r2SCAN run on AsClMg2 [No. 123] finished: cell volume (4 atoms) = 80.56 Å³
r2SCAN+rVV10 run on Ag2Be2S5Sn [No. 33] finished: cell volume = 774.0 Å³, number of atoms in the cell = 40
r2SCAN run on Sr3Mg9Zn2 [Immm] finished: cell volume (Z = 2) = 772.0 Å³
r2SCAN-L run on Hf6O [No. 162] finished: cell volume (Z = 1) = 135.9 Å³